{"compound": "MgAg2SnSe4", "space_group": "I-42m", "method": "SevenNet-l3i5 (machine-learned potential)", "unit cell volume [Å³]": 454.6, "number of formula units Z": 2}
{"compound": "BiP2RbZn4", "space_group": "R-3m", "method": "PET-MAD-S 1.6 (machine-learned potential)", "unit cell volume (hexagonal axes, 24 atoms) [Å³]": 561.2}
{"compound": "silver magnesium sulfide (AgMg15S16)", "space_group": "I4/mmm", "method": "r2SCANh", "unit cell volume (64 atoms) [Å³]": 1136}
{"compound": "Cs-Li-Pb compound Cs3LiPb4", "space_group": "Cmcm", "method": "r2SCAN", "unit cell volume [Å³]": 1523, "number of formula units Z": 4}
{"compound": "lithium scandium iridium hydride (LiScIr2H6)", "space_group": "Fm-3m", "method": "r2SCAN", "unit cell volume (Z = 4) [Å³]": 344.0}
{"compound": "GeLa3N", "space_group": "Pnma", "method": "r2SCAN", "unit cell volume (Z = 4) [Å³]": 512.6}
{"compound": "Ca-Ni compound Ca7Ni13", "space_group": "P-6m2", "method": "r2SCAN", "unit cell volume (Z = 1) [Å³]": 315.4, "volume per atom [Å³]": 15.77}
{"compound": "La2ScAlN4", "space_group": "R3m", "method": "PET-OMat-S (machine-learned potential)", "unit cell volume (hexagonal axes) [Å³]": 337.2, "number of atoms in the cell": 24}
{"compound": "Ge2O6Si", "space_group": "P21/c", "method": "r2SCAN", "unit cell volume (18 atoms) [Å³]": 158.0}
{"compound": "barium strontium tin sulfide (BaSrSnS4)", "space_group": "Ama2", "method": "HISS", "unit cell volume (28 atoms) [Å³]": 806.0, "volume per atom [Å³]": 28.79}
{"compound": "magnesium copper germanide (MgCu2Ge)", "space_group": "I41/amd", "method": "r2SCAN", "unit cell volume [Å³]": 486.4, "number of formula units Z": 8}
{"compound": "BaBiReSb", "space_group": "I4/mmm", "method": "PW91", "unit cell volume (16 atoms) [Å³]": 473.0, "volume per atom [Å³]": 29.56}